First-principles data

β-Li2TiO3 (space group C2/c, No. 15); PBEsol, harmonic, at constant volume; PBEsol harmonic phonon heat capacity CV at 298 K 112.2 J/(mol K); vs measured: heat capacity 109.9 J/(mol K) (298.15 K)
Bi3(TeO6)(BO3) (space group P6_3, No. 173); DFT (r2SCAN); molar heat capacity at constant volume at 50 K 63 J/(mol K); molar heat capacity at constant volume at 100 K 129 J/(mol K); molar heat capacity at constant volume at 200 K 213 J/(mol K); molar heat capacity at constant volume at 298 K 260 J/(mol K); molar heat capacity at constant volume at 600 K 318 J/(mol K); molar heat capacity at constant volume at 1000 K 336 J/(mol K)
Cd2LaRh (space group Cmcm, No. 63); PBEsol+DMFT; Sommerfeld coefficient γ 5.792 mJ/(mol K²)
Sc4Pt2Au (space group R-3m, No. 166); DFT (r2SCAN); distance to the convex hull 42 meV atom⁻¹; E_coh per atom 5.44 eV per atom; total DOS at the Fermi energy 0.67 per eV per atom; band value of the electronic specific heat coefficient 11.06 mJ/(mol K²); calculated density 9.10 g/cm³; ΔEf with SOC -1.038 eV per atom